1. KErO2 (space group R-3m), Mg on Er's site, in the growth that favours it most: r²SCAN with HSE06 band edges energy of formation for net charge +1 with the electron chemical potential at the VBM 1.23 eV, energy of formation for net charge 0 with the electron chemical potential at the VBM 1.36 eV, energy of formation for net charge -1 with the electron chemical potential at the VBM 2.58 eV
2. Ag2HgGeS4 (space group Pc), Tm on Hg's site, in the growth that favours it most: r²SCAN with HSE06 band edges energy of formation for net charge +1 with the electron chemical potential at the VBM -0.18 eV, energy of formation for net charge 0 with the electron chemical potential at the VBM 1.35 eV, energy of formation for net charge -1 with the electron chemical potential at the VBM 3.28 eV
3. wurtzite zinc(II) selenide, Al_Zn, defect formation energy minimized over growth conditions: r²SCAN with HSE06 band edges energy of formation for net charge +1 with the electron chemical potential at the VBM -1.48 eV, energy of formation for net charge 0 with the electron chemical potential at the VBM 0.95 eV
4. CsAs₂Se₃ (space group Pnma, orthorhombic), Sb_Se, 4c position, (x, y, z) = (0.09, 0.25, 0.59), growth chemical potentials minimizing the defect's E_form: r²SCAN+rVV10 with HSE06 band edges energy of formation for net charge +3 with the electron chemical potential at the VBM 0.80 eV, energy of formation for net charge +2 with the electron chemical potential at the VBM 0.60 eV, energy of formation for net charge +1 with the electron chemical potential at the VBM 1.00 eV, energy of formation for net charge 0 with the electron chemical potential at the VBM 1.79 eV, energy of formation for net charge -1 with the electron chemical potential at the VBM 2.63 eV
5. β-TeO2 (space group Pbca), Te vacancy, in the growth that favours it most: r²SCAN+rVV10 with HSE06 band edges energy of formation for net charge +2 with the electron chemical potential at the VBM 2.41 eV, energy of formation for net charge -4 with the electron chemical potential at the VBM 10.39 eV
6. copper zinc silicon selenide (space group Pmn2₁, orthorhombic), Vac_Zn, defect formation energy minimized over growth conditions: r²SCAN with HSE06 band edges (remark: further charges may be stable) energy of formation for net charge -2 with the electron chemical potential at the VBM 2.05 eV
7. cuprite dicopper oxide, Pm_Cu, defect formation energy minimized over growth conditions: r²SCAN with HSE06 band edges (remark: further charges may be stable) energy of formation for net charge +2 with the electron chemical potential at the VBM 1.52 eV
8. BiSiSe₃ (space group R3̄, rhombohedral), P_Se, defect formation energy minimized over growth conditions: r²SCAN+rVV10 with HSE06 band edges energy of formation for net charge 0 with the electron chemical potential at the VBM 1.04 eV, energy of formation for net charge -1 with the electron chemical potential at the VBM 1.06 eV